DFT results

1. monoclinic IrAsS4 in C2/m: r²SCAN+rVV10 maximum phonon frequency 389 1/cm, mean phonon frequency 252 1/cm, Debye temperature θ_D from the average phonon frequency 483 K, largest phonon band gap 0 1/cm, ZPVE 46.8 meV per atom, specific heat at constant volume at 298 K 0.331 J g⁻¹ K⁻¹
2. Li3Gd(BO3)2 in P21/c: r²SCAN maximum phonon frequency 1413 1/cm, highest LO phonon frequency at Γ 1413 1/cm, mean phonon frequency 511 1/cm, Debye temperature θ_D from the average phonon frequency 980 K, largest phonon band gap 231 1/cm, ZPVE 95.0 meV per atom
3. monoclinic Cs3(HSeO4)(SeO4) in P21/m: r²SCAN maximum phonon frequency 2456 1/cm, highest LO phonon frequency at Γ 2456 1/cm, mean phonon frequency 406 1/cm, Debye temperature θ_D from the average phonon frequency 779 K, largest phonon band gap 945 1/cm, ZPVE 75.5 meV per atom
4. rhombohedral Ag5CuF8 in R3m: r²SCAN (remark: has imaginary modes; may be too low, without LO-TO splitting) maximum phonon frequency 487 1/cm